DFT-r2SCAN predicts that SnTi4S8 in R-3m has a mean Bader basin volume (Ti) of 9.0 Å³, a mean Bader basin volume (Sn) of 21.2 Å³ and a mean Bader basin volume (S) of 27.2 Å³.

DFT-r2SCAN gives SnPd7Sb2 in I4/mmm a volume of 17.9 Å³/atom.

sX-LDA predicts that NpNa3O4 in Fmmm has a net moment of 0.25 μB/atom.

r2SCAN+rVV10 predicts that NbHfSe4 in P2/m has a states at the Fermi level per eV per atom of its element (Hf 5d) of 0.34, a states at the Fermi level per eV per atom of its element (Nb 4d) of 1.29 and a states at the Fermi level per eV per atom of its element (Se 4p) of 0.15.